film of La(001) on Pd$_2$Si(0001) (Fe2P structure) by r2SCAN+rVV10 (remark: this method failed its lab check) => separation work 2.88 J/m², work of adhesion (capped at twice the metal surface energy) 1.68 J/m², contact angle 0 degrees
CaO(100) covered by NdSb(100) by r2SCAN+rVV10 (remark: this method failed a lab check: work of separation) => ideal work of separation (W$_{sep}$) 0.566 J/m²
Tm$_2$O$_2$S(0001) covered by GaP(111)B by r2SCAN+rVV10 => ideal work of separation (W$_{sep}$) 1.03 J/m², closest atomic contact across the interface 1.85 Å, dipole potential step across the interface 0.43 eV
TiN(001) on B-ended ReB2(0001) (rhenium diboride structure) by r2SCAN+rVV10 => separation work 1.78 J/m², work of adhesion (capped at twice the metal surface energy) 1.78 J/m², contact angle 90 degrees, interfacial separation 2.28 Å
ZrRh$_3$(111) covered by In(101) by r2SCAN+rVV10 => ideal work of separation (W$_{sep}$) 2.98 J/m², closest atomic contact across the interface 2.71 Å, ΔΦ (In relative to ZrRh$_3$) -0.561 eV
Zr$_5$Al$_3$C(10$\bar{1}$0) covered by Li(110), lattice match 2 by r2SCAN+rVV10 => ideal work of separation (W$_{sep}$) 1.81 J/m², closest atomic contact across the interface 2.71 Å, ΔΦ (Li relative to Zr$_5$Al$_3$C) -1.41 eV
NdBO$_3$(101) covered by In(001) by r2SCAN+rVV10 (remark: this method failed a lab check: work of separation) => ideal work of separation (W$_{sep}$) 0.533 J/m²
YVO$_4$(100) covered by Tm$_2$O$_2$S(0001) by r2SCAN+rVV10 => ideal work of separation (W$_{sep}$) 0.92 J/m², closest atomic contact across the interface 2.23 Å, dipole potential step across the interface -0.28 eV